Calculated properties

With DFT (LDA), we obtain for monoclinic Cr2AlGaS6 (Cm) a volume of 18.1 Å³ per atom. With DFT-r2SCAN, we obtain for the 193Ir nuclear gamma resonance (NGR) spectrum of tetragonal NbIr5Al4 (P4/mmm) a mean isomer shift against Ir metal of -0.07 mm/s. Calculations on C4H12BKO12Sr (P1) with r²SCAN+rVV10 yield an elastic constant (C11) of 72.1 GPa, an elastic constant (C12) of 23.7 GPa, an elastic constant (C13) of 24.9 GPa, an elastic constant (C22) of 54.5 GPa, an elastic constant (C23) of 34.5 GPa and an elastic constant (C33) of 83.6 GPa. Calculations on tetragonal ordered HgTe0.25Se0.75 (I-42m) with r²SCANh yield a volume of 30.7 Å³ per atom. Calculations on Zn4Hg3Se3Te4 (R3m) (+2% biaxial strain in the (0001) plane) with SG4 yield a volume of 28.9 Å³ per atom. With r²SCAN with HSE06's shift, we obtain for melt-quenched amorphous TiO2/La2O3-doped HfO2 (12 mol% TiO2 and 9.3 mol% La2O3) (remark: a learned potential made the glass) a calculated Tauc gap of 4.423 eV and a refractive index at 633 nm of 2.103. Calculations on rhombohedral NaMgHSe (R-3m) with r²SCAN shifted to the HSE06 gap yield a refractive index at long wavelengths of 1.92, an electronic permittivity of 3.70, a refractive index at 589 nm of 1.99, a birefringence at long wavelengths of 0.045, a birefringence at 589 nm of 0.050 and a Abbe number of 19. With r²SCAN+rVV10 with HSE06 band edges, we obtain for P-4m2 Ga2AsP(001) [zincblende (100)] on F-43m ZnSe(100), fit 2 (remark: not checked against measurements) a valence offset (film less substrate) of 0.39 eV and a conduction offset (film less substrate) of -0.19 eV.